CoZnGe [P4/nmm]; DFT (r2SCAN); absorption of a small sphere in water (400 to 700 nm) 13 μm²/μm³; absorption of a small sphere in water (700 to 1350 nm) 6.8 μm²/μm³